{"formula": "rutile WO2", "case": "+0.5% biaxial strain in the (100) plane", "xc": "revTPSS", "calculated E_gap [eV]": 0.00}